Simulation summary

NiAs-type PtSn in P63/mmc, under biaxial strain of +1.5% in the (0001) plane, other dimensions fixed; HSE06 hybrid DFT; lowest optical-branch frequency at the BZ center (negative for an imaginary mode): 68.62 cm-1
SrCo2O4 in P21/m, T = 600 K; r2SCAN+U; median free path ℓ of the phonons that carry heat: 19 nm; κ-weighted median phonon speed: 3.6 km s⁻¹; median lifetime of heat-carrying phonons: 5.2 ps
TaO2 in I41/a, neutral O vacancy (V_O), Wyckoff site 16f, x = 0.1, y = 0.4, z = 0.01, O-rich chemical potential; r2SCAN meta-GGA; defect formation enthalpy ΔH_f: 6.16 eV
RuSbS in P21; r2SCAN+rVV10; net spin moment: 0.00 Bohr magnetons per atom